Calculated properties

At the r2SCAN level, AlCu2Ni6 (P4_2/mnm) shows a net magnetic moment of 0.23 μB/atom. At the r2SCAN level, NiMnAs4 (P2/m) shows a net magnetic moment of 0.00 μB/atom. At the r2SCAN level, Ru4Nb3Zr (Pmmm) shows a net magnetic moment of 0.18 μB/atom. According to r²SCAN+rVV10, Pa3LiK4Se8 (R-3m) has a net magnetic moment of 0.25 μB/atom. According to r2SCAN, PuGe2 (I4_1/amd) has a net magnetic moment of 0.00 μB/atom. According to r²SCAN+rVV10, Pb5Po2S3 (R-3m) has a net magnetic moment of 0.00 μB/atom. At the r2SCAN level, Ag2CuN4O12 (P-1) shows a net magnetic moment of 0.05 μB/atom. According to r2SCAN, Hf5Rh3 (P63/mcm) has a net magnetic moment of 0.00 μB/atom. At the r2SCAN level, ZnMg3S4 (P-43m) shows a net magnetic moment of 0.00 μB/atom. According to r²SCAN+rVV10, AgOF2 (C2) has a net magnetic moment of 0.00 μB/atom. At the r2SCAN level, SrCa2Zn (Pnma) shows a net magnetic moment of 0.00 μB/atom. According to r2SCAN, Os7Ti5Sb3 (R3m) has a net magnetic moment of 0.00 μB/atom. According to PBEsol, the (010) surface plane of VZnO3 (Cmcm) (5.1 Å thin film) has a net magnetic moment of 0.20 μB/atom. According to r2SCAN, HfFe3Zn9 (C2/m) has a net magnetic moment of 0.19 μB/atom. At the LDA (VWN) level, CuFeNiCo (Pmm2) (periodic 1/1 multilayer) shows a net magnetic moment of 1.14 μB/atom. At the r²SCAN+U level, Mo2O5 (C2/c) shows a net magnetic moment of 0.00 μB/atom. According to r2SCAN, Ni3Fe5 (Cmmm) has a net magnetic moment of 2.05 μB/atom. As measured, Fe0.625Ni0.375 (alloy) has a saturation moment per atom of 1.914 μB (2 K, mean moment, mainly fcc). According to r2SCAN, ZnPd7Ni4 (P4/mmm) has a net magnetic moment of 0.44 μB/atom. According to r2SCAN, ZnAlAsS (I212121) has a net magnetic moment of 0.00 μB/atom. According to r2SCAN, SrCa3Au (Pm-3m) has a net magnetic moment of 0.01 μB/atom. At the r2SCAN level, CoY2Se (Cmcm) shows a net magnetic moment of 0.00 μB/atom. At the r²SCAN+rVV10 level, AlPt2Mg (I4/mmm) shows a net magnetic moment of 0.00 μB/atom. According to r2SCAN, EuNaO2 (C2/c) has a net magnetic moment of 1.50 μB/atom. At the r2SCAN level, Os2Ac3O10 (C2/m) shows a net magnetic moment of 0.00 μB/atom.